According to DFT (PBEsol), Mn₂LaGeSi (space group I4mm, #107) has a unit-cell volume of 169.4 Å³ and a number of formula units Z of 2. At the r2SCAN+rVV10 level, CuLa₄Te₃ (space group P2/c, #13) shows a conventional cell volume of 520.0 Å³ and a number of atoms in the cell of 16. According to DFT (PBE), GaInTe₂ (space group P4/mmm, #123) has a volume of the conventional unit cell of 116.1 Å³ and a number of formula units Z of 1. At the r2SCAN meta-GGA level, Au (space group Fm3̄m, #225) shows a unit cell volume (4 atoms) of 70.16 Å³ and a volume per atom of 17.54 Å³. According to DFT (PBEsol), ZrGeSb (space group P4/nmm, #129) has a unit cell volume (Z = 2) of 123.4 Å³. At the r2SCAN meta-GGA level, Sn₂Na₃ClF₆ (space group R3̄c, #167) shows a unit cell volume (hexagonal axes, 72 atoms) of 1219 Å³. According to r2SCAN+D3(BJ)-ATM, Al₃GaInP₅ (space group Imm2, #44) has a unit cell volume of 424.6 Å³ and a number of atoms in the cell of 20. According to DFT-LDA, As₂S₅ (space group Fdd2, #43) has a unit cell volume of 1361 Å³ and a number of formula units Z of 8.